Simulation summary

- Cs3AcU2Te6 [C2/m]: r2SCAN+rVV10 per-atom electron population of the occupied Cs(5p) states 6.0, mean energy of the filled cesium 5p states measured from the valence band edge -9.68 eV, per-atom electron population of the occupied Ac(6d) states 1.8, per-atom electron population of the occupied Ac(5f) states 0.4, mean energy of the filled actinium 5f states measured from the valence band edge -3.51 eV, per-atom electron population of the occupied U(6d) states 1.9
- monoclinic Ba3Ag3Ga [C2/m, monoclinic]: r²SCAN per-atom electron population of the occupied Ba(5p) states 6.0, occupied Ba 5p band centre relative to E_F -14.38 eV, per-atom electron population of the occupied Ag(4d) states 9.9, occupied Ag 4d band centre relative to E_F -4.98 eV, per-atom electron population of the occupied Ga(4s) states 1.6, occupied Ga 4s band centre relative to E_F -5.98 eV
- cubic ScMgPdCu [F-43m, cubic]: r²SCAN per-atom electron population of the occupied Sc(3d) states 1.9, occupied Sc 3d band centre relative to E_F -2.14 eV, per-atom electron population of the occupied Pd(4d) states 9.4, occupied Pd 4d band centre relative to E_F -3.48 eV, per-atom electron population of the occupied Cu(3d) states 9.8, occupied Cu 3d band centre relative to E_F -3.17 eV
- Ti4Ru3Ir [Pmmm]: r²SCAN per-atom electron population of the occupied Ti(3d) states 2.8, occupied Ti 3d band centre relative to E_F -3.13 eV, per-atom electron population of the occupied Ru(4d) states 7.4, occupied Ru 4d band centre relative to E_F -3.36 eV, per-atom electron population of the occupied Ir(5d) states 8.0, occupied Ir 5d band centre relative to E_F -4.18 eV
- cubic HfNiRhSn [F-43m, cubic]: r²SCAN per-atom electron population of the occupied Hf(5d) states 3.0, occupied Hf 5d band centre relative to E_F -3.23 eV, per-atom electron population of the occupied Ni(3d) states 8.9, occupied Ni 3d band centre relative to E_F -2.01 eV, per-atom electron population of the occupied Rh(4d) states 8.4, occupied Rh 4d band centre relative to E_F -3.10 eV
- orthorhombic Y3MgRhIr2Zn2 [Amm2, orthorhombic]: r²SCAN per-atom electron population of the occupied Zn(3d) states 10, occupied Zn 3d band centre relative to E_F -7.25 eV
- trigonal Cd2SeS [P3m1, trigonal]: r2SCAN+rVV10 per-atom electron population of the occupied Cd(4d) states 10, mean energy of the filled cadmium 4d states measured from the valence band edge -7.82 eV, per-atom electron population of the occupied Se(4p) states 5.2, mean energy of the filled selenium 4p states measured from the valence band edge -1.93 eV, per-atom electron population of the occupied S(3p) states 5.2, mean energy of the filled sulfur 3p states measured from the valence band edge -2.31 eV
- monoclinic TaVCo2Sn2 [Pm, monoclinic]: r²SCAN per-atom electron population of the occupied Ta(5d) states 4.0, mean energy of the filled tantalum 5d states measured from the valence band edge -2.02 eV, per-atom electron population of the occupied V(3d) states 3.9, mean energy of the filled vanadium 3d states measured from the valence band edge -1.26 eV, per-atom electron population of the occupied Co(3d) states 8.0, mean energy of the filled cobalt 3d states measured from the valence band edge -1.54 eV
- cubic U3Cu3Sb4 [I-43d, cubic]: r²SCAN per-atom electron population of the occupied U(6d) states 2.6, per-atom electron population of the occupied U(5f) states 3.2, per-atom electron population of the occupied Cu(3d) states 9.7, occupied Cu 3d band centre relative to E_F -4.01 eV, per-atom electron population of the occupied Sb(5s) states 1.5
- monoclinic Y2Ag3MgSe6 [C2/m, monoclinic]: r²SCAN per-atom electron population of the occupied Ag(4d) states 9.8, occupied Ag 4d band centre relative to E_F -3.32 eV, per-atom electron population of the occupied Y(4d) states 1.8, per-atom electron population of the occupied Se(4p) states 4.9, occupied Se 4p band centre relative to E_F -2.41 eV
- Cs2(HTe)(SeH) [Pm]: r2SCAN+rVV10 per-atom electron population of the occupied Te(5p) states 4.8, mean energy of the filled tellurium 5p states measured from the valence band edge -1.08 eV, per-atom electron population of the occupied Se(4p) states 4.9, mean energy of the filled selenium 4p states measured from the valence band edge -1.16 eV
- monoclinic Sr8Ga2O [C2/m, monoclinic]: r2SCAN+rVV10 per-atom electron population of the occupied Ga(4s) states 1.4, occupied Ga 4s band centre relative to E_F -5.90 eV, per-atom electron population of the occupied Ga(4p) states 3.0, occupied Ga 4p band centre relative to E_F -1.53 eV, per-atom electron population of the occupied O(2p) states 5.4, occupied O 2p band centre relative to E_F -4.15 eV
- rhombohedral YScO2 [R-3m, rhombohedral]: r²SCAN per-atom electron population of the occupied Y(4d) states 1.3, occupied Y 4d band centre relative to E_F -5.51 eV, per-atom electron population of the occupied Sc(3d) states 1.5, occupied Sc 3d band centre relative to E_F -2.49 eV, per-atom electron population of the occupied O(2p) states 4.9, occupied O 2p band centre relative to E_F -5.37 eV
- tetragonal LaPd2GaGe [P4/nmm, tetragonal]: r²SCAN per-atom electron population of the occupied Ge(4p) states 2.8, occupied Ge 4p band centre relative to E_F -3.02 eV
- tetragonal Hf2Ni2Pd2InAl [P-4m2, tetragonal]: r²SCAN per-atom electron population of the occupied Hf(5d) states 3.0, occupied Hf 5d band centre relative to E_F -2.96 eV, per-atom electron population of the occupied Ni(3d) states 8.9, occupied Ni 3d band centre relative to E_F -1.94 eV, per-atom electron population of the occupied Pd(4d) states 9.2, occupied Pd 4d band centre relative to E_F -4.09 eV
- monoclinic cerium(III) vanadium(III) oxide [P21/c, monoclinic]: r2SCAN+U per-atom electron population of the occupied Ce(5d) states 1.2, mean energy of the filled cerium 5d states measured from the valence band edge -5.18 eV, per-atom electron population of the occupied Ce(4f) states 1.2, mean energy of the filled cerium 4f states measured from the valence band edge -0.41 eV, per-atom electron population of the occupied V(3d) states 3.1, mean energy of the filled vanadium 3d states measured from the valence band edge -3.05 eV